Calculations on Sr3V5O12 [I4_1/acd, #142] with r2SCAN+U shifted to the HSE06 gap yield a long-wavelength refractive index of 2.37, an ε∞ of 5.61, a n at 589 nm of 3.89, a photon energy at which the direct absorption coefficient reaches 1 μm⁻¹ of 2.05 eV, a calculated absorption onset energy minus bandgap of 0.01 eV and a photon energy at which the direct absorption coefficient reaches 10 μm⁻¹ of 2.10 eV.